compound  symmetry  case  method  result  measured
Rb4FeTeCl12  P4/mmm, no. 123  -  r²SCAN+U+rVV10  mean Bader charge (Rb) 0.88 e; mean Bader charge (Fe) 1.68 e; mean Bader charge (Te) 1.95 e; mean Bader charge (Cl) -0.59 e  -
C4H14N2O6S2Zn  C2/c  -  r²SCAN+rVV10  electron density of states mass 3.8 m_e; effective density of conduction states at 300 K 1.9e+20 per cm³; distance to the next conduction band 0.00 eV; hole mass 8.6 m_e; hole density of states mass 11 m_e; effective density of valence states at 300 K 8.7e+20 per cm³  -
tin germanide SnGe2  P-3m1, no. 164  +1% biaxial strain in the (0001) plane, other dimensions held  PBEsol  density of states within about 0.2 eV of the Fermi level 0.066 states/eV per atom; energy relative to the unstrained cell 2.246 meV/atom; mean in-plane stress, positive in tension 1.310 GPa  -
iron nickel arsenide FeNiAs4  P2/m, no. 10  -  r2SCAN  bulk modulus 127 GPa  -
palladium platinum silicide PdPtSi2  Pmn21, no. 31  on the lattice of CoPtSi2  PBEsol  density of states within about 0.2 eV of the Fermi level 0.246 states/eV per atom  -
Sc5InAl4  P4/mmm  -  r2SCAN  states at the Fermi level 0.39 per eV per atom  -
magnesium aluminum tin oxide Mg30AlSnO32  P4/mmm, no. 123  -  r²SCAN shifted to the HSE06 gap  refractive index at long wavelengths 1.81; electronic permittivity 3.26; refractive index at 589 nm 1.84; birefringence at long wavelengths 0.007  -
TiNiRuGa intermetallic  F-43m, no. 216  99Ru Mössbauer spectrum  r2SCAN  isomer shift against Ru metal (Ru) -0.21 mm/s; quadrupole coupling (Ru) 0.00 mm/s  -
Nb4FeSi  P4/mcc  (101) surface, ending in 2 Nb over FeSi  r2SCAN  surface energy 2.5 J/m2  -
potassium indium thorium bromide KInThBr6  P-31c, no. 163  -  r²SCAN+rVV10  energy above hull 42 meV/atom; cohesive energy 3.76 eV/atom; density 4.08 g/cm³; formation energy with spin-orbit coupling -1.668 eV/atom  -
Ba2GeO4  I4/mmm, no. 139  -  r²SCAN0, of the electrons alone, at long wavelengths  birefringence 0.026; refractive index 1.935  Ba2GeO4 (orthorhombic, Pnma): refractive index 1.87 (at 589 nm, greatest principal value)
barium silver tin selenide BaAg2SnSe4  I222, no. 23  -  r²SCAN+rVV10 and r²SCAN  mean longitudinal polar phonon 16 meV  -